- a-GeO₂, Oᵢ center: HSE06 (remark: this method missed its lab check; a learned potential made the glass; only 3 of 6 sites gave a value) standard deviation of the vertical 0 → +1 trap level above the valence band edge, taken over sites 0.16 eV